ScZr4TiSi4 [P4/m]
functional: r2SCAN
mean Bader charge on scandium atoms: 1.35 e
mean Bader charge on zirconium atoms: 1.17 e
mean Bader charge on titanium atoms: 0.93 e
mean Bader charge on silicon atoms: -1.74 e

Ni2RhPt [P4/mmm]
functional: r2SCAN
mean Bader charge on nickel atoms: 0.31 e
mean Bader charge on rhodium atoms: -0.20 e
mean Bader charge on platinum atoms: -0.42 e

LaCo8Si5 [I4/mcm]
functional: r2SCAN
mean Bader charge on lanthanum atoms: 1.57 e
mean Bader charge on cobalt atoms: -0.22 e
mean Bader charge on silicon atoms: 0.04 e

Sc6Fe [Pnma]
functional: r2SCAN
mean Bader charge on scandium atoms: 0.67 e
mean Bader charge on iron atoms: -3.62 e

CaGaF5 [C2/c]
functional: r2SCAN
mean Bader charge on calcium atoms: 1.72 e
mean Bader charge on gallium atoms: 2.22 e
mean Bader charge on fluorine atoms: -0.79 e

CsBeAuS2 [Cmme]
functional: r²SCAN+rVV10
mean Bader charge on cesium atoms: 0.82 e
mean Bader charge on beryllium atoms: 1.67 e
mean Bader charge on gold atoms: 0.05 e
mean Bader charge on sulfur atoms: -1.27 e

La2RhSn2 [C2/m]
functional: r2SCAN
mean Bader charge on lanthanum atoms: 1.46 e
mean Bader charge on rhodium atoms: -1.19 e
mean Bader charge on tin atoms: -0.87 e

C24H30N6O6S2 [P-1]
functional: r²SCAN+rVV10
mean Bader charge on carbon atoms: 0.11 e
mean Bader charge on hydrogen atoms: 0.23 e
mean Bader charge on oxygen atoms: -1.41 e
mean Bader charge on nitrogen atoms: -1.33 e
mean Bader charge on sulfur atoms: 3.38 e